Simulation summary

compound & symmetry & theory & result \\
\hline
Ba$_{2}$Pt$_{4}$AgSn$_{3}$ & #115 & DFT (r2SCAN) & interband ε2 (0.5 eV) 65; interband ε2 (0.75 eV) 38; interband ε2 (1 eV) 27; interband ε2 (1.25 eV) 18; interband ε2 (1.5 eV) 15; interband ε2 (2 eV) 14 \\
Mg$_{2}$RhPd$_{2}$Zn$_{5}$ & #127 & DFT (r2SCAN) & interband ε2 (0.5 eV) 77; interband ε2 (0.75 eV) 37; interband ε2 (1 eV) 20; interband ε2 (1.25 eV) 14; interband ε2 (1.5 eV) 14; interband ε2 (2 eV) 20 \\
CaAg$_{6}$Ge$_{2}$ & #123 & DFT (r2SCAN) & interband ε2 (3 eV) 6.6; interband ε2 (5 eV) 4.9 \\
TiVAl6 & P4/mmm & DFT (r2SCAN) & interband ε2 (3 eV) 24; interband ε2 (5 eV) 21 \\
Y$_{4}$GaSbTe$_{2}$ & #10 & r²SCAN+rVV10 & interband ε2 (3 eV) 8.5; interband ε2 (5 eV) 9.1 \\
FeNi2AuN & P4/mmm, No. 123 & DFT (r2SCAN) & interband ε2 (3 eV) 12; interband ε2 (5 eV) 9.4 \\
YPd$_{9}$Zn$_{2}$ & #123 & DFT (r2SCAN) & interband ε2 (0.5 eV) 111; interband ε2 (0.75 eV) 45; interband ε2 (1 eV) 27; interband ε2 (1.25 eV) 20; interband ε2 (1.5 eV) 19; interband ε2 (2 eV) 19 \\
SrPtP & #187 & DFT (r2SCAN) & interband ε2 (0.5 eV) 0.00; interband ε2 (0.75 eV) 0.04; interband ε2 (1 eV) 0.20; interband ε2 (1.25 eV) 16; interband ε2 (1.5 eV) 28; interband ε2 (2 eV) 6.1 \\
RuIr$_{2}$Ga$_{4}$ & #139 & DFT (r2SCAN) & interband ε2 (0.5 eV) 59; interband ε2 (0.75 eV) 45; interband ε2 (1 eV) 42; interband ε2 (1.25 eV) 25; interband ε2 (1.5 eV) 14; interband ε2 (2 eV) 29 \\
Ti$_{3}$Mn$_{2}$Ga & #123 & DFT (r2SCAN) & interband ε2 (0.5 eV) 21; interband ε2 (0.75 eV) 26; interband ε2 (1 eV) 28; interband ε2 (1.25 eV) 21; interband ε2 (1.5 eV) 21; interband ε2 (2 eV) 33 \\
BaZn$_{2}$ & #12 & DFT (r2SCAN) & interband ε2 (3 eV) 11; interband ε2 (5 eV) 3.2 \\
Ca4In3 & R-3 & DFT (r2SCAN) & interband ε2 (0.5 eV) 91; interband ε2 (0.75 eV) 70; interband ε2 (1 eV) 46; interband ε2 (1.25 eV) 24; interband ε2 (1.5 eV) 18; interband ε2 (2 eV) 14 \\
HfTiFe4 & F-43m & DFT (r2SCAN) & interband ε2 (3 eV) 17; interband ε2 (5 eV) 10 \\
LiTh$_{2}$Si$_{2}$ & #127 & DFT (r2SCAN) & interband ε2 (0.5 eV) 37; interband ε2 (0.75 eV) 28; interband ε2 (1 eV) 25; interband ε2 (1.25 eV) 23; interband ε2 (1.5 eV) 24; interband ε2 (2 eV) 25 \\
TaNi$_{2}$Te$_{2}$Se & #11 & r²SCAN+rVV10 & interband ε2 (3 eV) 10; interband ε2 (5 eV) 7.9 \\
MgZn$_{2}$Al & #123 & DFT (r2SCAN) & interband ε2 (3 eV) 7.1; interband ε2 (5 eV) 1.7 \\